tetragonal trinickel phosphide by BLYP => unit-cell volume (Z = 8) 371.5 Å³
Nb2Ru3Cd intermetallic (P4/mmm) by r²SCAN => unit-cell volume 96.78 Å³, number of atoms in the cell 6, volume per atom 16.13 Å³
Zn2Be2TeS3 (Pm) by GGA-PBEsol => unit-cell volume (8 atoms) 147.7 Å³
SnSc4GeS2 (P2/m) by GGA-PBEsol => unit-cell volume 154.9 Å³, number of formula units Z 1
Y2ZrPd3Al3 intermetallic (Amm2) by r2SCAN+rVV10 => unit-cell volume (18 atoms) 341.5 Å³, volume per atom 18.97 Å³
U2H2Br3Cl (P3m1) by r2SCAN+rVV10 => unit-cell volume 186.5 Å³, number of formula units Z 1
ordered Sn0.5Si0.5O2 (C2) by GGA-PBEsol => unit-cell volume 435.5 Å³, number of atoms in the cell 24
tungsten tin sulfide (WSnS4) (I-4) by MACE-MPA-0 (machine-learned potential) => unit-cell volume (Z = 2) 381.4 Å³
chalcopyrite magnesium silicon diphosphide by MACE-MPA-0 (machine-learned potential) => unit-cell volume 338.5 Å³, number of formula units Z 4
Ir8Ni3 intermetallic (C2/m) by GGA-PBEsol => unit-cell volume 289.8 Å³, number of formula units Z 2
fcc nickel by GGA-PBEsol => unit-cell volume 41.46 Å³, number of atoms in the cell 4
AgSr2O2I (R-3m) by SevenNet-l3i5 (machine-learned potential) => unit-cell volume (hexagonal axes, 18 atoms) 457.8 Å³
ZrTi2MoZn2 (Cmmm) by HSE => unit-cell volume 200.2 Å³, number of formula units Z 2
Cu3In intermetallic (I4/mmm) by LDA => unit-cell volume 104.8 Å³, number of formula units Z 2
SnHfSi2O8 (Immm) by r²SCAN => unit-cell volume 239.7 Å³, number of formula units Z 2
strontium silver antimonide (SrAg3Sb2) (C2/m) by r²SCAN => unit-cell volume 596.9 Å³, number of atoms in the cell 24, volume per atom 24.87 Å³